Calculated properties

* wurtzite zinc monoselenide, cobalt incorporated on the zinc sublattice (CoZn): DFT-HSE06 transition level ε(-/0) measured from the VBM 2.45 eV, transition level ε(-/0) measured down from the CBM 0.00 eV